First-principles data

Formula  Symmetry  Theory  Magnetic moment [μB per atom]
monoclinic Cl4INa  #12  r²SCAN  0.00
tetragonal ordered CoSi0.5Ge0.5  #123  GGA-PBEsol  0.29